Calculated properties

- MnH3C7O3 [P-1]: r2SCAN+rVV10 field gradient Vzz (Mn) 8.56 ×10²¹ V/m², field gradient's asymmetry (Mn) 0.54, quadrupole coupling size (Mn) 68.3 MHz, highest NQR line (Mn) 19.5 MHz
- Sr(BH4)2 [Pbcn], hole carriers: HSE06 with spin–orbit coupling highest power factor over relaxation time (300 K) 7.6 ×10¹⁰ W/(m K² s), highest power factor over relaxation time (600 K) 16 ×10¹⁰ W/(m K² s), highest power factor over relaxation time (900 K) 20 ×10¹⁰ W/(m K² s)
- CsSeCN [Pnma], H interstitial defect (H_i), in the growth environment that most promotes this defect: r2SCAN+rVV10 with HSE06 band edges formation energy with Fermi level in mid gap 1.79 eV
- LiI [P-3m1], uniaxial strain ∥ [1-100]: +0.5%: DD-r2SCANH theoretical smallest direct gap 6.679 eV [experimental value: unstrained LiI (rock salt, Fm-3m): band gap = 6.1 eV (mostly low-temperature values)]
- BaLaAuS3 [Cmcm]: r2SCAN+rVV10 gap slope with pressure -15.0 meV/GPa, theoretical gap slope with log volume 0.82 eV, theoretical least direct gap slope with log volume -1.27 eV, hydrostatic bulk modulus 54.5 GPa
- Li5TaO5 [C2/m], substitutional F on the O site (FO), 4i site at (0.16, 0, 0.82), under the growth conditions most favorable for the defect: r2SCAN with HSE06 band edges (remark: further charges may be stable) formation energy with Fermi level at valence band top (charge +1) -3.43 eV, formation energy with Fermi level at valence band top (charge 0) 1.05 eV
- RhSbTe [P2_13]: DFT-r2SCAN mean phonon frequency (Rh) 177 cm-1, mean phonon frequency (Sb) 147 cm-1, mean phonon frequency (Te) 144 cm-1
- Ti4NbRu5 [P4/mmm]: DFT-r2SCAN mean interband ε2 from 800 to 2500 nm 28
- BaCu2O3 [Cmmm], (001) facet, outermost layer half a plane of Ba, subsurface Cu2O3: DFT-r2SCAN moment within spheres of topmost atoms (Cu) 0.49 μB
- V3Rh5 [Amm2]: OFR2 density 10.40 g/cm³, states at Fermi level 0.67 per eV per atom
- Cu3(TeO3)2Br2 [C2/m], 300 K: r2SCAN+rVV10 cubic forces at classical thermal displacements percent of harmonic 17, four phonon percent of heat carrying phonons scattering 19, tunnelling percent of conductivity 12
- Ba2Zn2AsPO [Cm], at 300 K: DFT-r2SCAN frequency below which heat is carried in 100 nm grains (50%) 51 cm-1, frequency below which heat is carried in 100 nm grains (90%) 111 cm-1